Simulation summary

## NaLiBa₂H₆ (Pmmn)
DFT (r2SCAN) results
unit cell volume: 346.4 Å³
number of atoms in the cell: 20
volume per atom: 17.32 Å³

## Cu₃Sn (I4/mmm)
DFT (r2SCAN) results
unit cell volume (Z = 2): 112.0 Å³

## lithium selenoindate (I4₁/amd)
DFT (r2SCAN) results
conventional cell volume: 352.3 Å³
number of atoms in the cell: 16

## CuSnSb (P3m1)
DFT-PBEsol results
volume of the unit cell (3 atoms): 66.43 Å³
volume per atom: 22.14 Å³